AgAlSnS$_{4}$ [C2, No. 5], with the lattice vectors of AgAlGeS$_{4}$ / r2SCAN / electron effective mass: 0.35 electron masses
LaZn$_{3}$P$_{3}$ [Pnma, No. 62] / r2SCAN / electron effective mass: 0.35 electron masses
NaAlI$_{4}$ (sodium aluminum iodide) [I-4, No. 82] / r2SCAN (remark: doubtful) / electron effective mass: 0.47 electron masses
Ge3H10Cl2N2O4 [P-1] / HSE06+D3(BJ) / electron effective mass: 1.46 electron masses